1. RbCaSb (space group P4/nmm): LDA unit-cell volume 225.7 Å³, number of atoms in the cell 6, volume per atom 37.62 Å³
2. Mg3SnSSe3 (space group Cm): WC cell volume V 349.5 Å³, number of formula units Z 2
3. hexagonal B1 Cu3 Ni3 Zn2 (space group P6̄2m, hexagonal): r2SCAN unit-cell volume (9 atoms) 97.56 Å³
4. cubic Ca3 Mg1 O4 (space group Pm3̄m, cubic): r2SCAN unit cell volume (Z = 1) 102.9 Å³
5. hexagonal Co6 Ge6 Hf1 (space group P6/mmm, hexagonal): PBEsol unit cell volume 165.1 Å³, number of atoms in the cell 13
6. tetragonal Cu1 Pd6 Ti1 (space group P4/mmm, tetragonal): r2SCAN cell volume 115.8 Å³, number of formula units Z 1
7. VCrAs4 (space group Cm): r2SCAN conventional cell volume (12 atoms) 193.8 Å³, volume per atom 16.15 Å³
8. tetragonal Au1 Gd1 Te2 (space group P4̄2₁m, tetragonal): r2SCAN+rVV10 unit-cell volume 229.9 Å³, number of formula units Z 2
9. orthorhombic Ir1 Si1 Y1 (space group Pnma, orthorhombic): r2SCAN cell volume (Z = 4) 214.9 Å³
10. LiOH (space group P4/nmm): r2SCAN volume of the unit cell (6 atoms) 53.10 Å³, volume per atom 8.850 Å³
11. cubic Cu1 Ga1 Sn1 (space group F4̄3m, cubic): r2SCAN unit-cell volume 226.6 Å³, number of atoms in the cell 12
12. orthorhombic Ag1 Li1 Nb2 Pd2 (space group Amm2, orthorhombic): r2SCAN+D3(BJ)-ATM unit cell volume 189.7 Å³, number of formula units Z 2
13. W2Mo (space group Fmmm): LDA volume of the conventional unit cell (12 atoms) 184.5 Å³
14. orthorhombic Au1 La5 Sn2 (space group Pbam, orthorhombic): CHGNet 0.3.0 (machine-learned potential) unit-cell volume (16 atoms) 537.9 Å³
15. Rb2CuFeF6 (space group Fm-3m): r2SCAN+U unit cell volume 577.6 Å³, number of formula units Z 4
16. zinc-blende BP (space group F-43m): PBEsol volume of the conventional unit cell 92.40 Å³, number of atoms in the cell 8
17. orthorhombic In5 Mn1 Rh6 (space group Cmmm, orthorhombic): PET-OMat-S (machine-learned potential) conventional cell volume (Z = 2) 396.1 Å³
18. Cu2InF6 (space group Pnnm): r2SCAN+U volume of the unit cell (18 atoms) 244.8 Å³
19. orthorhombic C2 Ir1 Pt1 Sr2 (space group Pmmm, orthorhombic): LDA unit cell volume (Z = 1) 113.8 Å³
20. tetragonal Co2 Hf2 Sn1 (space group P4/mbm, tetragonal): r2SCAN conventional cell volume (Z = 2) 169.2 Å³
21. triclinic magnesium chlorite (space group P1̄, triclinic): r2SCAN+rVV10 unit cell volume 94.08 Å³, number of atoms in the cell 7
22. hexagonal Sb3 Sc2 Y3 (space group P6₃/mcm, hexagonal): r2SCAN unit cell volume (16 atoms) 410.1 Å³
23. beta-quartz germania (space group P6₂22, hexagonal): PBE unit cell volume (Z = 3) 151.7 Å³
24. Cd3ZnTe2Se2 (space group Amm2): PET-OMAD-S+D3(BJ) (machine-learned potential) unit cell volume 456.3 Å³, number of formula units Z 2